| crystal | space group | functional | result |
|---|---|---|---|
| orthorhombic Au2K2I3Br3 | Fmm2 | PBE | cell volume (40 atoms) 1609 Å³ |
| GeBr4 | C2/c | r2SCAN+D3(BJ) | cell volume (20 atoms) 682.2 Å³ |